Compound; Space group; Functional; Result
Ta2Si2CN4; P-6m2; r²SCAN+rVV10; total magnetic moment 0.00 μB per formula unit
TiMnLa2O6; P21/c; r²SCAN; net moment 0.00 μB per formula unit